Simulation summary

Crystal  Symmetry  System  Functional  Remark  Result
PtPb2F8  C2/m  -  r2SCAN  -  CBM effective mass 0.79 mₑ
NiB2F8  C2/c  -  r2SCAN+U+rVV10  -  average volume of nickel atoms by Bader partitioning 9.3 Å³; average volume of boron atoms by Bader partitioning 1.0 Å³; average volume of fluorine atoms by Bader partitioning 14.1 Å³
Tl3KCs4Br8  R-3m  -  r2SCAN+rVV10 shifted to the HSE06 gap  -  n∞ 1.81; high-frequency dielectric constant 3.27; RI at 589 nm 1.86; long-wavelength Δn 0.015; birefringence at 589 nm 0.018; Vd 24
CaGeO3 perovskite  Pnma  point defect Ge_{i}, in the growth limit that most favours this defect  r2SCAN with HSE06 band edges  further charges may be stable  defect formation energy ΔHD,q (q = 0, EF = EV) 8.32 eV